Simulation summary

Crystal	Space group	Method	Result
Li2Mg	P6/mmm	GGA-PBE	cell volume 61.20 Å³; number of formula units Z 1; volume per atom 20.40 Å³
Ba2YTe3	C2/m	r2SCAN+rVV10	cell volume 893.3 Å³; number of formula units Z 4
ordered Zr0.5Ti0.5Fe	Fm-3m	r²SCAN	cell volume (16 atoms) 242.7 Å³
rock-salt HfC	Fm-3m	LDA	cell volume (Z = 4) 95.97 Å³
Sr4Sb2S	I4/mmm	GGA-PBEsol	cell volume (14 atoms) 501.2 Å³
monoclinic sodium antimony disulfide	-	BLYP	cell volume (Z = 4) 432.6 Å³
TaNi2Rh	Amm2	r2SCAN+rVV10	cell volume (16 atoms) 204.3 Å³
SrCaOsH6	F-43m	HSE	cell volume 409.8 Å³; number of atoms in the cell 36; volume per atom 11.38 Å³
Sc3Te2S	C2/m	r2SCAN+rVV10	cell volume (Z = 4) 539.5 Å³; volume per atom 22.48 Å³
Ta3S2	I4/mmm	r2SCAN+D3(BJ)-ATM	cell volume 173.2 Å³; number of formula units Z 2
NiIr	Fd-3m	GGA-PBE	cell volume 417.3 Å³; number of formula units Z 16; volume per atom 13.04 Å³
Cu3CeBi2	P-3m1	r²SCAN	cell volume 128.3 Å³; number of formula units Z 1
Ru3Rh	Imm2	GGA-PBE	cell volume (Z = 2) 110.5 Å³
Cd2SeTe	P3m1	bond-order (force field)	cell volume (4 atoms) 122.7 Å³; volume per atom 30.67 Å³
ZnSc8Hf6N15	R-3m	r²SCAN	cell volume (hexagonal axes, 90 atoms) 1055 Å³
Mg4Ti3O10	P-1	r²SCAN	cell volume (51 atoms) 519.7 Å³